Computed values

Pd2CuSn4 (R-3m) by HSE06 → lowest optical-branch frequency at the BZ center (negative for an imaginary mode) 51.41 cm-1
ZnN6 (P21/c), +1.5% biaxial strain in the (100) plane by CHGNet 0.3.0+D3(BJ) (machine-learned potential) → lowest optical-branch frequency at the BZ center (negative for an imaginary mode) -37.58 cm-1
Rb2InGaS4 (P2/m) by PBEsol → lowest optical-branch frequency at the BZ center (negative for an imaginary mode) 60.81 cm-1, average high-frequency dielectric constant 6.013, zero-frequency electronic refractive index (directional average) 2.452
Pd7Cd (Fm-3m), uniaxial [110] strain of -1.2% by PBEsol → lowest optical-branch frequency at the BZ center (negative for an imaginary mode) 94.99 cm-1
VO2(R) by BEEF-vdW → lowest optical-branch frequency at the BZ center (negative for an imaginary mode) -261.9 cm-1
LiNbO3-type ZnGeO3 (R3c), +3.6% shear strain between [1-100] and [11-20] by PBEsol → lowest optical-branch frequency at the BZ center (negative for an imaginary mode) 122.8 cm-1, average high-frequency dielectric constant 4.855, zero-frequency electronic refractive index (directional average) 2.203
BaYAgSSe2 (Cmcm) by PET-MAD-S 1.6+D3(BJ) (machine-learned potential) → lowest optical-branch frequency at the BZ center (negative for an imaginary mode) 55.13 cm-1, κ_l,avg (300 K) 2.443 W m⁻¹ K⁻¹, average κ_L at 300 K (isotopically pure) 2.462 W m⁻¹ K⁻¹
LaCoZn (P-6m2), lattice parameters set to LaIrZn values by r2SCAN (remark: doubtful: the cells may be in different spin or electronic states, so their differences needn't come from the stated change) → lowest optical-branch frequency at the BZ center (negative for an imaginary mode) 52.96 cm-1
ZnO (I4/m) by PBEsol → lowest optical-branch frequency at the BZ center (negative for an imaginary mode) 70.30 cm-1
Pb3SnS2Se2 (Cmmm), at 4 gigapascals by PBEsol → lowest optical-branch frequency at the BZ center (negative for an imaginary mode) 24.92 cm-1
BaV2O6 (Pbam) by HSE06 → lowest optical-branch frequency at the BZ center (negative for an imaginary mode) 58.97 cm-1
Al4P3As (P-4m2), +2% (001) biaxial strain by r2SCAN → lowest optical-branch frequency at the BZ center (negative for an imaginary mode) 105.9 cm-1
Cd4HgZnTe6 (P3m1) by HSE06 → lowest optical-branch frequency at the BZ center (negative for an imaginary mode) 18.36 cm-1
Hf3MoN (Pm-3m) by PBEsol → lowest optical-branch frequency at the BZ center (negative for an imaginary mode) 111.3 cm-1
MgCd3O4 (P-43m) by GAM → lowest optical-branch frequency at the BZ center (negative for an imaginary mode) 90.51 cm-1
Ca2N2S (C2/c), uniaxial [010] strain of +0.8% by r2SCAN → lowest optical-branch frequency at the BZ center (negative for an imaginary mode) 92.78 cm-1
V2CuRuNi2Ga2 (C222) by PET-OMat-S (machine-learned potential) → lowest optical-branch frequency at the BZ center (negative for an imaginary mode) 77.02 cm-1
Tl2SiSe3 (P-1), -1.6% (001) biaxial strain by r2SCAN → lowest optical-branch frequency at the BZ center (negative for an imaginary mode) 25.23 cm-1
TiV3C4 (Pmm2) by r2SCAN → lowest optical-branch frequency at the BZ center (negative for an imaginary mode) 145.6 cm-1
NiAs-type AlP (P63/mmc), at 4 GPa by HSE06 → lowest optical-branch frequency at the BZ center (negative for an imaginary mode) 203.1 cm-1
Hf2RhPt3 (P4mm), lattice parameters set to Hf2RhAu3 values by r2SCAN → lowest optical-branch frequency at the BZ center (negative for an imaginary mode) 49.66 cm-1
CaSc2PdPt (Cmcm) by r2SCAN → lowest optical-branch frequency at the BZ center (negative for an imaginary mode) 60.62 cm-1
Ru2Pt4CoCu (C222) by PBEsol → lowest optical-branch frequency at the BZ center (negative for an imaginary mode) 87.13 cm-1
GeSe2 (P6_3mc) by r2SCAN+rVV10 → lowest optical-branch frequency at the BZ center (negative for an imaginary mode) 24.02 cm-1
Cr2O (P-3m1), lattice parameters set to V2O values by PBEsol → lowest optical-branch frequency at the BZ center (negative for an imaginary mode) -77.91 cm-1
β-TiCu3, under uniaxial strain of -1.5% in the [100] direction, other dimensions fixed by PBEsol → lowest optical-branch frequency at the BZ center (negative for an imaginary mode) 121.8 cm-1
YLuV2O8 (I-4) by HSE06 → lowest optical-branch frequency at the BZ center (negative for an imaginary mode) 125.4 cm-1
GaAl4P2As3 (I-4m2), uniaxial [110] strain of +1.5% by PBEsol → lowest optical-branch frequency at the BZ center (negative for an imaginary mode) 71.76 cm-1, average high-frequency dielectric constant 9.564, zero-frequency electronic refractive index (directional average) 3.092
RbCdP (P4/nmm) by optPBE-vdW → lowest optical-branch frequency at the BZ center (negative for an imaginary mode) 69.06 cm-1
L12 Ni3Ge (Pm-3m), uniaxial [111] strain of +1.6% by PET-OMat-S (machine-learned potential) → lowest optical-branch frequency at the BZ center (negative for an imaginary mode) 154.8 cm-1
Mg4AuGa (I422) by HSE06 → lowest optical-branch frequency at the BZ center (negative for an imaginary mode) 92.70 cm-1
Cs4TlI4Cl (I4), under uniaxial strain of +1.6% in the [100] direction, other dimensions fixed by r2SCAN → lowest optical-branch frequency at the BZ center (negative for an imaginary mode) 23.91 cm-1